DFT-r2SCAN predicts that TlVO2(TeO3) in Pna21, #33 has an E_form of -1.72 eV per atom.
DFT-PBEsol predicts that Zr2PtNiSi4 in Pm has an E_form of -0.58 eV per atom.
DFT-r2SCAN gives YReC2 in P63/mmc, #194 an E_form of -0.19 eV per atom.
DFT-r2SCAN gives AgHg2PO4 in Pbam an E_form of -1.31 eV per atom.
r2SCAN+rVV10 gives C12H12CrO6 in R3, #146 an E_form of -0.41 eV per atom.
r2SCAN+rVV10 predicts that C4H16Cl2CuN4O8 in P-1, #2 has an E_form of -0.27 eV per atom.
DFT-r2SCAN predicts that La6CoRu2Au in R3, #146 has an E_form of -0.27 eV per atom.
DFT-r2SCAN gives Na3LiMg4Al2(PO4)6 in C2, #5 an E_form of -2.72 eV per atom.
DFT-r2SCAN predicts that ScAu3Al7 in R-3c, #167 has an E_form of -0.50 eV per atom.
r2SCAN+rVV10 predicts that LiBiGe3Te5 in R3m has an E_form of -0.25 eV per atom.
DFT-r2SCAN gives V2MoSn in P4/mmm, #123 an E_form of -0.04 eV per atom.
DFT-r2SCAN gives Yb2In in Pnma, #62 an E_form of -0.49 eV per atom.
AM05 gives In4GaP5 in I-4 (remark: doubtful: it includes the strain energy of another functional's geometry) an E_form of -0.25 eV per atom.
DFT-r2SCAN predicts that CsRbNaTlF6 in F-43m, #216 has an E_form of -2.68 eV per atom.
r2SCAN+rVV10 gives K2PbSnS4 in Pmn21, #31 an E_form of -0.92 eV per atom.
r2SCAN+rVV10 predicts that C26H34N8NiO6S2 in P-1 has an E_form of -0.14 eV per atom.
DFT-r2SCAN gives CuNiSe2 in P-1 an E_form of -0.26 eV per atom.
r2SCAN+rVV10 gives RbNaHfBr6 in P-31c, #163 an E_form of -1.73 eV per atom.
DFT-r2SCAN predicts that Sr2NiRh3Sn4 in P-4m2, #115 has an E_form of -0.58 eV per atom.
SevenNet-l3i5 (machine-learned potential) predicts that Al4V3C6 in R-3m, #166 has an E_form of -0.18 eV per atom.
DFT-r2SCAN gives Fe5Ni7 in C2/m, #12 an E_form of -0.07 eV per atom.
r2SCAN+rVV10 gives Rb2NaTaS4 in P-1 an E_form of -1.45 eV per atom.
r2SCAN+rVV10 gives FrRb2As in Cmcm, #63 an E_form of -0.38 eV per atom.
DFT-r2SCAN predicts that WTeO6 in R-3, #148 has an E_form of -1.60 eV per atom.
r2SCAN+rVV10 predicts that La3AsP2 in I4/mmm, #139 has an E_form of -1.82 eV per atom.
r2SCAN-L gives TeCl4 in C2/c, #15 an E_form of -0.70 eV per atom. As measured, TeCl4 (C2/c) has a formation enthalpy of -324 kJ/mol (monoclinic).
DFT-HSE06 gives CsKIn2Pb2 in P4mm, #99 an E_form of -0.24 eV per atom.
HSE06+D3 predicts that La2FeS4 in P-1 has an E_form of -2.00 eV per atom.
r2SCAN+rVV10 gives Cu2ReCl6 in R-3, #148 an E_form of -0.80 eV per atom.
LAK predicts that w-AlN (remark: doubtful: it includes the strain energy of another functional's geometry) has an E_form of -1.61 eV per atom. When it is measured, the formation enthalpy is -318.6 kJ/mol (hexagonal).
PET-MAD-S 1.6+D3(BJ) (machine-learned potential) predicts that Sn3N4 in Pnma has an E_form of 0.16 eV per atom.
r2SCAN+rVV10 gives ZnSiN2 in R3m, #160 (remark: doubtful: it includes the strain energy of another functional's geometry) an E_form of -0.73 eV per atom.